crystal	space group	case	method	result
monoclinic Pt$_{8}$GeSi$_{2}$	C2/m, no. 12	-	r²SCAN	energy above hull (E$_{hull}$) 35 meV per atom; E$_{coh}$ per atom 5.85 eV atom⁻¹; DOS at the Fermi level 0.37 per eV per atom; γ$_{bare}$ 9.5 mJ/(mol K²); D$_{calc}$ 15.75 g/cm3; DFT+SOC formation energy -0.479 eV atom⁻¹
Co$_{2}$PtNi$_{2}$	-	thin film exposing the (001) face, approximately 8 Å in thickness, {110}-oriented in the parent tetragonal frame, palladium in place of the outermost cobalt	PBEsol+DMFT	electronic specific heat coefficient C$_{el}$/T 74.15 mJ/(mol K²)
tetragonal CuGeAs$_{2}$	I-42d, no. 122	-	r²SCAN, harmonic, at constant volume	isochoric heat capacity at 298 K from r2SCAN harmonic lattice dynamics 93.6 J/(mol K)
tetragonal SrAg$_{2}$Zn$_{2}$	I4/mmm, no. 139	-	r²SCAN	energy above hull (E$_{hull}$) 63 meV per atom; E$_{coh}$ per atom 2.28 eV atom⁻¹; DOS at the Fermi level 0.47 per eV per atom; γ$_{bare}$ 5.50 mJ/(mol K²); D$_{calc}$ 6.56 g/cm3
tetragonal Si$_{2}$BP	I-42d, no. 122	-	r²SCAN	isochoric molar heat capacity at 50 K 4.0 J/(mol K); isochoric molar heat capacity at 100 K 20.0 J/(mol K); isochoric molar heat capacity at 200 K 51.2 J/(mol K); isochoric molar heat capacity at 298 K 69.6 J/(mol K); isochoric molar heat capacity at 600 K 90.0 J/(mol K); isochoric molar heat capacity at 1000 K 96.0 J/(mol K)
trigonal TiAgAl$_{3}$	P3m1, no. 156	-	PBEsol+DMFT	electronic specific heat coefficient C$_{el}$/T 8.745 mJ/(mol K²)
tetragonal CaLa$_{3}$Zn$_{2}$	P4/mmm, no. 123	-	r²SCAN	energy above hull (E$_{hull}$) 21 meV per atom; E$_{coh}$ per atom 3.02 eV atom⁻¹; DOS at the Fermi level 0.66 per eV per atom; γ$_{bare}$ 9.30 mJ/(mol K²); D$_{calc}$ 5.19 g/cm3
orthorhombic La$_{2}$Mg$_{4}$PdAu	Amm2, no. 38	-	r²SCAN	energy above hull (E$_{hull}$) 0.0 meV per atom; E$_{coh}$ per atom 3.32 eV atom⁻¹; DOS at the Fermi level 0.50 per eV per atom; γ$_{bare}$ 9.52 mJ/(mol K²); D$_{calc}$ 5.80 g/cm3; DFT+SOC formation energy -0.555 eV atom⁻¹